With PBEsol on HSE06 bands + spin-orbit coupling, we obtain for ordered MgS₀.₅Te₀.₅ (No. 115) an electron mobility at 300 K (mean over directions) of 215.4 cm²/(V s), an electron mobility at 300 K (in the basal plane) of 200.1 cm²/(V s), an electron mobility at 300 K (along c) of 246.2 cm²/(V s), a hole mobility at 300 K (mean over directions) of 41.58 cm²/(V s), a hole mobility at 300 K (in the basal plane) of 54.38 cm²/(V s) and a hole mobility at 300 K (along c) of 15.97 cm²/(V s).
Calculations on AlBN2 (Pm) (+5.4% shear strain between [010] and [100]) with PBEsol on HSE06 bands + spin-orbit coupling yield an electron mobility at 300 K (mean over directions) of 139.8 cm²/(V s).
With PBEsol on HSE06 bands + spin-orbit coupling, we obtain for ordered Sc₀.₅In₀.₅N (No. 166) (biaxial ε∥ = +2.4%, (101̄0) plane) (remark: doubtful) an electron mobility at 300 K (mean over directions) of 121.8 cm²/(V s), an electron mobility at 300 K (in the strained plane, on average) of 126.5 cm²/(V s), an electron mobility at 300 K (normal to the strained plane) of 112.5 cm²/(V s), a hole mobility at 300 K (mean over directions) of 155.5 cm²/(V s), a hole mobility at 300 K (in the strained plane, on average) of 87.52 cm²/(V s) and a hole mobility at 300 K (normal to the strained plane) of 291.5 cm²/(V s).